Compound, Method, Remark, Result
"ZnO grown in a hydrogen ambient (10^0 bar, 600 °C, anion share 1) with N at a doping level of 10^15.4 cm⁻³", r2SCAN, "hydrogen from H2 or its compound with the anion, whichever gives it the lower chemical potential", Fermi level at 300 K 0.994 eV; supersaturation 2.81 eV
"GaN, doped with 10^18 cm⁻³ Mg, grown at 900 °C with anion share 1", r2SCAN, -, Fermi level at 300 K 0.171 eV
cubic GaN grown at 1050 °C with anion share 0 and doped with carbon to a concentration of 10^18 cm⁻³, r2SCAN, -, Fermi level at 300 K 0.380 eV; acceptor level 0.446 eV
"GeO2 with Ga impurities at 10^18.3 cm⁻³, grown at 700 °C under conditions corresponding to 0.9 on a scale from anion-poor (0) to anion-rich (1)", r2SCAN, -, Fermi level at 300 K 0.105 eV; acceptor level 0.112 eV; supersaturation -0.438 eV